BeAl2SiN4 in Pmn21 by DFT (r2SCAN) => density 3.25 g/cm³, energy above competing phases 26 meV/atom, cohesive energy 5.84 eV/atom
CaYZn4 in Immm by DFT (r2SCAN) => width of hyperbolic range 0.00 eV, mean interband ε2 from 800 to 2500 nm 46
Cd2PtO4 in Pbam by DFT (PBEsol) => lowest optical phonon at the zone centre (negative if imaginary) 68.56 cm⁻¹
Ta4WRu, (110) film, about 9 Å thick, with Os for the outermost Ru by DFT (r2SCAN) => work function 4.65 eV
wurtzite AlN in P63mc, Li on Al's site next to a vacancy of N by hybrid DFT (HSE06) (remark: shallow levels aren't counted) => highest stable charge 2 e, lowest stable charge -2 e
Ba2Ag2Te3 in C2/m by r²SCAN+rVV10 => shear modulus 17 GPa, Young's modulus 45 GPa
Ba4HfRu3O12(10-11) surface in R-3m, terminated by half a plane of Hf over Ba, from the bulk band edges by DFT (r2SCAN) => surface electron affinity 3.30 eV
a-(HfO2)0.508(SiO2)0.362(Al2O3)0.13 by DFT (r2SCAN) (remark: a learned potential made the glass) => static dielectric constant 10.483
NiWF6 in R-3 by r²SCAN+SOC => net magnetic moment 0.01 μB per atom
SrZnAsO in P-3m1 by DFT (r2SCAN) => electronic permittivity 6.96, ionic permittivity 5.20, refractive index 2.64, birefringence 0.407, reflectance below the gap 0.203, electronic polarisability 12.5 Å³ per formula unit
MgPtIn4 in I4/mcm by DFT (r2SCAN) => colour CIELAB (L*) 85, colour CIELAB (a*) -1, colour CIELAB (b*) -1, colour CIELAB (C*) 2
K6MgO4 in P63mc by DFT (r2SCAN) => strongest infrared line 431 cm-1, strongest infrared line's intensity 925 km/mol, total infrared intensity 3791 km/mol, highest polar longitudinal frequency 516 cm-1
KInO2 in P63/mmc by DSH => calculated smallest direct gap 5.285 eV
CrAs in Pnma by AM05 => elastic constant C33 240 GPa, elastic constant C44 78.4 GPa, elastic constant C66 159 GPa
Ho2O2(SO4) in C2/c by GW (G0W0@r²SCAN) (remark: 4f levels left out) => calculated least direct gap 8.31 eV, quasiparticle weight at valence top 0.79, quasiparticle weight at conduction bottom 0.85
Sc3As2Te in I4/mmm by DFT (r2SCAN) => mean interband ε2 from 800 to 2500 nm 4.3
MnNi9Cu2 in P4/mmm by r²SCAN with spin–orbit coupling => spin magnetisation 0.81 T
Rb2AcNpO6 in Fm-3m by DFT (r2SCAN) => formation energy -2.81 eV per atom
Mn3Sn2 in Pnma, dilute Sc solute by DFT (r2SCAN) (remark: it replaces Mn) => heat of solution at saturation 0.67 eV, change of volume 13.1 Å³ per solute atom, solute moment -0.2 μB
LaTlS2 in R-3m, P2/m order with 50% unlike pairs by hybrid DFT (HSE06) => calculated band gap 2.69 eV
Cu(O2)F in Pmn21 by DFT (r2SCAN) => elastic constant (C44) 67.3 GPa, elastic constant (C55) 31.9 GPa, elastic constant (C66) 10.7 GPa
Mn2CdHgS3Se in Pm by DFT (PBEsol) (remark: not the ground state) => bulk modulus 61 GPa
Mg6IrPd5 in Cmmm by DFT (r2SCAN) => mean Bader basin volume (Mg) 5.3 Å³, mean Bader basin volume (Ir) 29.1 Å³, mean Bader basin volume (Pd) 24.8 Å³
CsUO3 in Pm-3m by DFT (r2SCAN) => formation energy -3.11 eV per atom